{"formula": "CaBi6V4O20", "sg": "P-1", "xc": "r2SCAN", "formation energy [eV/atom]": -2.10}
{"formula": "Be4Po3Se", "sg": "Pmn21", "xc": "HSE06+D3", "computed least direct gap [eV]": 2.59, "computed band gap with spin-orbit coupling [eV]": 1.88, "density [g/cm³]": 7.14}